Sc₂Pd₄Al₃ in Cmce by r²SCAN -> formation energy relative to the convex hull 35 meV/atom, cohesive energy 4.81 eV per atom, N(E_F) 0.50 per eV per atom, Sommerfeld constant without mass enhancement 10.62 mJ/(mol K²), crystallographic density D_x 6.65 g/cm^3
Cu3GeSe3S in Cm by r²SCAN -> formation energy relative to the convex hull 3 meV/atom, cohesive energy 3.60 eV per atom, N(E_F) 0.55 per eV per atom, Sommerfeld constant without mass enhancement 10.40 mJ/(mol K²), crystallographic density D_x 5.46 g/cm^3
Pd₅AgSi in P4/mmm by r²SCAN -> formation energy relative to the convex hull 21 meV/atom, cohesive energy 4.36 eV per atom, N(E_F) 0.34 per eV per atom, Sommerfeld constant without mass enhancement 5.60 mJ/(mol K²), crystallographic density D_x 10.29 g/cm^3
La₂NiRh₄Sn₃ in P4̄m2 by r²SCAN -> formation energy relative to the convex hull 77 meV/atom, cohesive energy 5.07 eV per atom, N(E_F) 0.62 per eV per atom, Sommerfeld constant without mass enhancement 14.6 mJ/(mol K²), crystallographic density D_x 8.84 g/cm^3, formation enthalpy with spin-orbit coupling -0.661 eV per atom
Au₅Ga₂Al₂ in P1̄ by r²SCAN -> formation energy relative to the convex hull 67 meV/atom, cohesive energy 3.56 eV per atom, N(E_F) 0.25 per eV per atom, Sommerfeld constant without mass enhancement 5.31 mJ/(mol K²), crystallographic density D_x 12.38 g/cm^3, formation enthalpy with spin-orbit coupling -0.249 eV per atom
LaHfP₂ in R3̄m by r²SCAN -> formation energy relative to the convex hull 26 meV/atom, cohesive energy 5.87 eV per atom, N(E_F) 0.36 per eV per atom, Sommerfeld constant without mass enhancement 3.44 mJ/(mol K²), crystallographic density D_x 7.14 g/cm^3, formation enthalpy with spin-orbit coupling -1.601 eV per atom
Ag₂MgTeS₄ in Imma by r²SCAN -> formation energy relative to the convex hull 76 meV/atom, cohesive energy 3.10 eV per atom, N(E_F) 0.06 per eV per atom, Sommerfeld constant without mass enhancement 1.04 mJ/(mol K²), crystallographic density D_x 5.21 g/cm^3, formation enthalpy with spin-orbit coupling -0.404 eV per atom
BaY₂Ni₄Ga₂ in C2/m by r²SCAN -> formation energy relative to the convex hull 83 meV/atom, cohesive energy 4.26 eV per atom, N(E_F) 0.68 per eV per atom, Sommerfeld constant without mass enhancement 14.40 mJ/(mol K²), crystallographic density D_x 6.65 g/cm^3
Tb₂Ti₃Si₄ in P4₁2₁2 by r²SCAN -> formation energy relative to the convex hull 0.0 meV/atom, N(E_F) 0.61 per eV per atom, Sommerfeld constant without mass enhancement 12.87 mJ/(mol K²), crystallographic density D_x 5.89 g/cm^3, net moment of the non-4f electrons 1.43 μB per formula unit
Au₄In in P2₁/c by r²SCAN -> formation energy relative to the convex hull 51 meV/atom, cohesive energy 3.28 eV per atom, N(E_F) 0.27 per eV per atom, Sommerfeld constant without mass enhancement 3.20 mJ/(mol K²), crystallographic density D_x 14.8 g/cm^3, formation enthalpy with spin-orbit coupling -0.065 eV per atom
MgAg₂Sb in I4/mmm by r²SCAN -> formation energy relative to the convex hull 138 meV/atom, cohesive energy 2.58 eV per atom, N(E_F) 0.26 per eV per atom, Sommerfeld constant without mass enhancement 2.48 mJ/(mol K²), crystallographic density D_x 7.51 g/cm^3, formation enthalpy with spin-orbit coupling -0.077 eV per atom
Sr₃Ni₄Ge₄ in Immm by r²SCAN -> formation energy relative to the convex hull 58 meV/atom, cohesive energy 4.07 eV per atom, N(E_F) 0.55 per eV per atom, Sommerfeld constant without mass enhancement 14.4 mJ/(mol K²), crystallographic density D_x 6.02 g/cm^3